GdY3O6 (space group P-1) was studied in PBE, where its volume of the conventional unit cell equals 308.0 Å³ and its number of formula units Z equals 2.
Sc2W3C5 (space group R-3m) was studied in r2SCAN, where its unit cell volume (hexagonal axes) equals 328.8 Å³ and its number of atoms in the cell equals 30.